{"compound": "cubic zinc(II) selenide", "method": "GLLB-SC", "effective mass of electrons [m_0]": 0.12, "measured": "electron mass 0.17 m_e (zincblende, 300 K, density-of-states)"}